[DFT (r2SCAN)] Y₂Pt₃CuGa₄ (space group P4̄m2, #115): E_above_hull = 24 meV/atom, energy of cohesion = 4.97 eV/atom, electronic density of states at the Fermi level N(E_F) = 0.52 per eV per atom, bare linear specific-heat coefficient γ_b = 12.2 mJ/(mol K²), theoretical density = 10.15 g/cm^3, formation energy E_f calculated with spin–orbit coupling (SOC) = -0.903 eV/atom
[DFT (r2SCAN)] NiAl₁₄ (space group P4₂/mnm, #136): E_above_hull = 107 meV/atom, energy of cohesion = 3.67 eV/atom, electronic density of states at the Fermi level N(E_F) = 0.40 per eV per atom, bare linear specific-heat coefficient γ_b = 14.0 mJ/(mol K²), theoretical density = 3.10 g/cm^3
[DFT (r2SCAN)] Ti₂Nb₂VB₆ (space group Cmmm, #65): E_above_hull = 82 meV/atom, energy of cohesion = 6.70 eV/atom, electronic density of states at the Fermi level N(E_F) = 0.20 per eV per atom, bare linear specific-heat coefficient γ_b = 5.3 mJ/(mol K²), theoretical density = 5.95 g/cm^3
[DFT (r2SCAN)] PdCu2Zn6 (space group P-62m): E_above_hull = 82 meV/atom, energy of cohesion = 2.46 eV/atom, electronic density of states at the Fermi level N(E_F) = 0.29 per eV per atom, bare linear specific-heat coefficient γ_b = 6.21 mJ/(mol K²), theoretical density = 8.57 g/cm^3
[r²SCAN+rVV10] La₄AlSbN (space group Cmcm, #63): E_above_hull = 100 meV/atom, energy of cohesion = 5.02 eV/atom, electronic density of states at the Fermi level N(E_F) = 0.70 per eV per atom, bare linear specific-heat coefficient γ_b = 11.55 mJ/(mol K²), theoretical density = 5.84 g/cm^3, formation energy E_f calculated with spin–orbit coupling (SOC) = -0.985 eV/atom
[DFT (r2SCAN)] UPt5 (space group F-43m): E_above_hull = 0.0 meV/atom, energy of cohesion = 6.27 eV/atom, electronic density of states at the Fermi level N(E_F) = 0.63 per eV per atom, bare linear specific-heat coefficient γ_b = 8.94 mJ/(mol K²), theoretical density = 19.29 g/cm^3, formation energy E_f calculated with spin–orbit coupling (SOC) = -0.621 eV/atom; vs measured: Sommerfeld coefficient = 93 mJ/(mol K²) (AuBe5 type, C15b)
[DFT (r2SCAN)] Y3Mg3Rh2Au (space group P-62m): E_above_hull = 15 meV/atom, energy of cohesion = 4.21 eV/atom, electronic density of states at the Fermi level N(E_F) = 0.58 per eV per atom, bare linear specific-heat coefficient γ_b = 12.42 mJ/(mol K²), theoretical density = 6.45 g/cm^3, formation energy E_f calculated with spin–orbit coupling (SOC) = -0.684 eV/atom
[DFT (r2SCAN)] Mg2Ti2Ir3 (space group R-3m): E_above_hull = 78 meV/atom, energy of cohesion = 5.57 eV/atom, electronic density of states at the Fermi level N(E_F) = 0.56 per eV per atom, bare linear specific-heat coefficient γ_b = 9.31 mJ/(mol K²), theoretical density = 10.24 g/cm^3, formation energy E_f calculated with spin–orbit coupling (SOC) = -0.684 eV/atom
[DFT (r2SCAN)] ScNiSi₂ (space group Cmcm, #63): E_above_hull = 0.0 meV/atom, energy of cohesion = 5.28 eV/atom, electronic density of states at the Fermi level N(E_F) = 0.36 per eV per atom, bare linear specific-heat coefficient γ_b = 3.40 mJ/(mol K²), theoretical density = 4.51 g/cm^3
[DFT (r2SCAN)] CaNi₃ZnAl (space group P2/m, #10): E_above_hull = 43 meV/atom, energy of cohesion = 3.86 eV/atom, electronic density of states at the Fermi level N(E_F) = 0.53 per eV per atom, bare linear specific-heat coefficient γ_b = 7.44 mJ/(mol K²), theoretical density = 5.79 g/cm^3
[DFT (r2SCAN)] Sr₃OsO₆ (space group P1̄, #2): E_above_hull = 30 meV/atom, energy of cohesion = 5.47 eV/atom, electronic density of states at the Fermi level N(E_F) = 0.20 per eV per atom, bare linear specific-heat coefficient γ_b = 4.8 mJ/(mol K²), theoretical density = 6.19 g/cm^3, formation energy E_f calculated with spin–orbit coupling (SOC) = -2.426 eV/atom
[DFT (r2SCAN)] Y₃Ni (space group Pnma, #62): E_above_hull = 0.0 meV/atom, energy of cohesion = 4.46 eV/atom, electronic density of states at the Fermi level N(E_F) = 0.94 per eV per atom, bare linear specific-heat coefficient γ_b = 8.84 mJ/(mol K²), theoretical density = 5.07 g/cm^3
[r²SCAN+rVV10] RbCuBr₃ (space group I4/mmm, #139): E_above_hull = 0.0 meV/atom, energy of cohesion = 2.95 eV/atom, electronic density of states at the Fermi level N(E_F) = 0.13 per eV per atom, bare linear specific-heat coefficient γ_b = 1.50 mJ/(mol K²), theoretical density = 4.64 g/cm^3
[DFT (r2SCAN)] Sc₉Se₂ (space group Cmc2₁, #36): E_above_hull = 45 meV/atom, energy of cohesion = 4.38 eV/atom, electronic density of states at the Fermi level N(E_F) = 0.70 per eV per atom, bare linear specific-heat coefficient γ_b = 18.3 mJ/(mol K²), theoretical density = 3.83 g/cm^3
[DFT (r2SCAN)] Pr₇Ni₃ (space group P6₃mc, #186): E_above_hull = 6 meV/atom, electronic density of states at the Fermi level N(E_F) = 1.00 per eV per atom, bare linear specific-heat coefficient γ_b = 23.7 mJ/(mol K²), theoretical density = 6.96 g/cm^3
[DFT (r2SCAN)] La₂Ni₃Zn₅ (space group P4̄m2, #115): E_above_hull = 99 meV/atom, energy of cohesion = 3.20 eV/atom, electronic density of states at the Fermi level N(E_F) = 0.51 per eV per atom, bare linear specific-heat coefficient γ_b = 12.0 mJ/(mol K²), theoretical density = 7.37 g/cm^3
[DFT (r2SCAN)] Ba₂Pd₂Au (space group C2/m, #12): E_above_hull = 67 meV/atom, energy of cohesion = 3.78 eV/atom, electronic density of states at the Fermi level N(E_F) = 0.29 per eV per atom, bare linear specific-heat coefficient γ_b = 3.45 mJ/(mol K²), theoretical density = 7.85 g/cm^3, formation energy E_f calculated with spin–orbit coupling (SOC) = -0.633 eV/atom
[DFT (r2SCAN)] Fr2Pt3O8 (space group C2/m): E_above_hull = 8 meV/atom, electronic density of states at the Fermi level N(E_F) = 0.10 per eV per atom, bare linear specific-heat coefficient γ_b = 3.2 mJ/(mol K²), theoretical density = 8.34 g/cm^3, formation energy E_f calculated with spin–orbit coupling (SOC) = -0.882 eV/atom
[DFT (r2SCAN)] Ti4Cu2Ga5 (space group P2/m): E_above_hull = 54 meV/atom, energy of cohesion = 4.09 eV/atom, electronic density of states at the Fermi level N(E_F) = 0.60 per eV per atom, bare linear specific-heat coefficient γ_b = 15.5 mJ/(mol K²), theoretical density = 6.70 g/cm^3
[DFT (r2SCAN)] K3Sr3OsO8 (space group R-3m): E_above_hull = 69 meV/atom, energy of cohesion = 4.66 eV/atom, electronic density of states at the Fermi level N(E_F) = 0.16 per eV per atom, bare linear specific-heat coefficient γ_b = 5.5 mJ/(mol K²), theoretical density = 4.25 g/cm^3, formation energy E_f calculated with spin–orbit coupling (SOC) = -2.080 eV/atom
[DFT (r2SCAN)] CaYZnAl (space group F4̄3m, #216): E_above_hull = 71 meV/atom, energy of cohesion = 3.14 eV/atom, electronic density of states at the Fermi level N(E_F) = 0.42 per eV per atom, bare linear specific-heat coefficient γ_b = 3.96 mJ/(mol K²), theoretical density = 3.83 g/cm^3
[DFT (r2SCAN)] Sc₂CoIr₃Si₄ (space group P4̄m2, #115): E_above_hull = 71 meV/atom, energy of cohesion = 6.21 eV/atom, electronic density of states at the Fermi level N(E_F) = 0.57 per eV per atom, bare linear specific-heat coefficient γ_b = 13.4 mJ/(mol K²), theoretical density = 9.10 g/cm^3, formation energy E_f calculated with spin–orbit coupling (SOC) = -0.919 eV/atom
[DFT (r2SCAN)] Mn₃Ga₂Al₂ (space group C2/m, #12): E_above_hull = 37 meV/atom, energy of cohesion = 3.45 eV/atom, electronic density of states at the Fermi level N(E_F) = 0.38 per eV per atom, bare linear specific-heat coefficient γ_b = 6.30 mJ/(mol K²), theoretical density = 6.01 g/cm^3
[DFT (r2SCAN)] Au₃Zn₂Al (space group Cmmm, #65): E_above_hull = 39 meV/atom, energy of cohesion = 3.05 eV/atom, electronic density of states at the Fermi level N(E_F) = 0.20 per eV per atom, bare linear specific-heat coefficient γ_b = 2.88 mJ/(mol K²), theoretical density = 13.17 g/cm^3, formation energy E_f calculated with spin–orbit coupling (SOC) = -0.266 eV/atom
[DFT (r2SCAN)] Mg₄Ag₃Ga₅ (space group P1̄, #2): E_above_hull = 75 meV/atom, energy of cohesion = 2.55 eV/atom, electronic density of states at the Fermi level N(E_F) = 0.28 per eV per atom, bare linear specific-heat coefficient γ_b = 7.9 mJ/(mol K²), theoretical density = 5.73 g/cm^3
[DFT (r2SCAN)] Zr₃AuC₂ (space group P6₃/mmc, #194): E_above_hull = 19 meV/atom, energy of cohesion = 6.82 eV/atom, electronic density of states at the Fermi level N(E_F) = 0.52 per eV per atom, bare linear specific-heat coefficient γ_b = 7.32 mJ/(mol K²), theoretical density = 8.71 g/cm^3, formation energy E_f calculated with spin–orbit coupling (SOC) = -0.879 eV/atom
[DFT (r2SCAN)] Mg₄In₅Al (space group P4/m, #83): E_above_hull = 47 meV/atom, energy of cohesion = 2.31 eV/atom, electronic density of states at the Fermi level N(E_F) = 0.38 per eV per atom, bare linear specific-heat coefficient γ_b = 8.9 mJ/(mol K²), theoretical density = 5.15 g/cm^3
[DFT (r2SCAN)] CaPd₂B (space group P6₂22, #180): E_above_hull = 77 meV/atom, energy of cohesion = 4.69 eV/atom, electronic density of states at the Fermi level N(E_F) = 0.49 per eV per atom, bare linear specific-heat coefficient γ_b = 4.64 mJ/(mol K²), theoretical density = 6.75 g/cm^3
[DFT (r2SCAN)] Ba₈MgAu₂ (space group C2/m, #12): E_above_hull = 66 meV/atom, energy of cohesion = 2.52 eV/atom, electronic density of states at the Fermi level N(E_F) = 1.02 per eV per atom, bare linear specific-heat coefficient γ_b = 26.4 mJ/(mol K²), theoretical density = 4.89 g/cm^3, formation energy E_f calculated with spin–orbit coupling (SOC) = -0.267 eV/atom
[DFT (r2SCAN)] Ti₁₃Ni₂ (space group P1̄, #2): E_above_hull = 41 meV/atom, energy of cohesion = 4.75 eV/atom, electronic density of states at the Fermi level N(E_F) = 1.03 per eV per atom, bare linear specific-heat coefficient γ_b = 36.5 mJ/(mol K²), theoretical density = 5.06 g/cm^3
[DFT (r2SCAN)] La₄InSi (space group P2₁/m, #11): E_above_hull = 35 meV/atom, energy of cohesion = 4.32 eV/atom, electronic density of states at the Fermi level N(E_F) = 0.67 per eV per atom, bare linear specific-heat coefficient γ_b = 9.48 mJ/(mol K²), theoretical density = 6.11 g/cm^3
[DFT (r2SCAN)] Ta₆W (space group C2/m, #12): E_above_hull = 7 meV/atom, energy of cohesion = 7.99 eV/atom, electronic density of states at the Fermi level N(E_F) = 1.04 per eV per atom, bare linear specific-heat coefficient γ_b = 17.15 mJ/(mol K²), theoretical density = 17.01 g/cm^3, formation energy E_f calculated with spin–orbit coupling (SOC) = -0.032 eV/atom